Calculations on LiGa3SnP4 [P3m1, #156] with HSE06 yield a theoretical E_g of 1.25 eV.
Calculations on ZrTi2Pt3Si3 [P3m1, #156] (under biaxial strain of -1% in the (0001) plane) with PBEsol0 yield a theoretical E_g of 2.41 eV.
With r2SCAN, we obtain for ZrHfCu [I4mm, #107] a theoretical E_g of 0.00 eV.
Calculations on BiNi2O4 [Fd-3m, #227] with r2SCAN+U yield a theoretical E_g of 0.00 eV.